Calculated properties

AM05 run on orthorhombic V5W3 in Cmmm finished: volume of the unit cell = 223.1 Å³, number of formula units Z = 2
r2SCAN run on tetragonal Mo3As2 in P4/m finished: unit cell volume (20 atoms) = 314.2 Å³, volume per atom = 15.71 Å³
r2SCAN run on monoclinic Be8Hf9N18 in Cm finished: volume of the conventional unit cell (140 atoms) = 1541 Å³
PET-OMat-S (machine-learned potential) run on tetragonal Ru2Al3 in I4/mmm finished: unit cell volume = 138.4 Å³, number of formula units Z = 2